Calculated properties

* cubic Si (110) grown on tetragonal AlInP2 (100) [zincblende (110)], lattice match 3: r²SCAN+rVV10 with dielectric-dependent hybrid r²SCAN band edges (remark: not checked against measurements) valence band offset ΔEv (positive if lower in the substrate) 0.58 eV, conduction band offset ΔEc (positive if lower in the substrate) -0.68 eV
* RbGdO2 (space group R-3m), at 600 K: r2SCAN meta-GGA 3rd-order/2nd-order force ratio in percent for thermal displacements with classical statistics 25, percentage contribution of four-phonon processes to the scattering of heat-carrying phonons 22, tunnelling contribution as a percentage of thermal conductivity 7
* rhombohedral CoGeTe3 (space group R-3), T = 600 K: r²SCAN+rVV10 single-grain lattice thermal conductivity κl (a axis, 100 nm grain) 4.0 W/(m·K), intragrain lattice thermal conductivity along b for a grain size of 100 nm 4.0 W/(m·K), single-grain lattice thermal conductivity κl (c axis, 100 nm grain) 0.46 W/(m·K)
* tetragonal Y2ScInN4 (space group P4/mmm), (001) in-plane biaxial strain of -1.5%, no out-of-plane cell relaxation: BEEF-vdW energy relative to the unstrained structure 7.988 meV per atom, mean in-plane stress σ∥ (positive = tensile) -6.279 GPa